Simulation summary

Pt [Fm-3m]; OFR2; cell volume 60.47 Å³; number of atoms in the cell 4